Calculations on a (010)-oriented Fr2 Te3 Zn2 surface [C2/m] (11.2 Å film) with HSE12s (remark: doubtful: the cell's symmetry or starting geometry may have kept it from a lower structure) yield a calculated band gap of 2.1 eV.
Calculations on Ag3AuSb4Te4 [P-1] (P-1 order with 50% unlike pairs) with HSE12s yield a calculated band gap of 0.0 eV.
Calculations on Ni2Ge [P-62m] (on the lattice of Pt2Ge) with PBEsol yield a calculated band gap of 0.0 eV.
With r²SCAN, we obtain for Ag3 Pt1 Sc4 [P4/mmm] a calculated band gap of 0.0 eV.
Calculations on F4 Ga1 H2 K2 Na1 [I4/mmm] with HSE06 yield a calculated band gap of 6.9 eV.
With LDA+U, we obtain for MgCu2GeSe4 [I-42m] (+3% uniaxial strain along [001]) a calculated band gap of 0.3 eV.
Calculations on NaH2I [P21/m] with HSE06+D3 yield a calculated band gap of 5.4 eV.
Calculations on Ti2Pd2Ag [P4/mbm] with HISS yield a calculated band gap of 0.0 eV.
Calculations on Pb3OSeS [P21/m] with r2SCAN+rVV10 yield a calculated band gap of 1.1 eV.
Calculations on Pd1 Y4 Zn1 [P4/mmm] with PBEsol yield a calculated band gap of 0.0 eV.
With HSE06@PBE, we obtain for a (010)-oriented Ge4 Sn1 Te5 surface [Cm] (8.4 Å film) a calculated band gap of 0.8 eV.
With r²SCAN, we obtain for Hf1 O6 Pb1 Ra2 [Fm-3m] a calculated band gap of 2.5 eV.
With HSE06, we obtain for Br9 Mn2 Rb3 Tl1 [P-3m1] a calculated band gap of 0.0 eV.
Calculations on LaYCoCu [Amm2] with r²SCAN yield a calculated band gap of 0.0 eV.
With HSE06, we obtain for Ba2 Bi1 Lu1 O6 [Fm-3m] a calculated band gap of 3.4 eV.
Calculations on Ag1 Al2 Au1 O4 [P-6m2] (at 2.5 GPa) with HSE06 yield a calculated band gap of 1.4 eV.
Calculations on Be1 Hg4 Se5 [I-4] with HSE06 yield a calculated band gap of 0.6 eV.
Calculations on Hf1 Mg1 Pt1 Zn1 [P42/mmc] (+2.4% biaxial strain in the (001) plane) with mBEEF yield a calculated band gap of 0.0 eV.
Calculations on F6 K1 Pb1 Rb1 [P-31c] with HSE06 yield a calculated band gap of 5.9 eV.
With r²SCAN, we obtain for La2 Mg1 Y1 [Imm2] a calculated band gap of 0.0 eV.
Calculations on Rb1 S4 Ti1 Y1 [P21/m] with HSE06 yield a calculated band gap of 3.0 eV.
With r2SCAN+D3(BJ)-ATM, we obtain for Hg2 Mg3 O6 Zn1 [Pm] a calculated band gap of 1.7 eV.
With HSE06, we obtain for Al2 As2 Cs1 O7 Rb1 [Imm2] a calculated band gap of 4.9 eV.
Calculations on H1 Mg2 P1 [R-3m] with PBEsol yield a calculated band gap of 1.8 eV.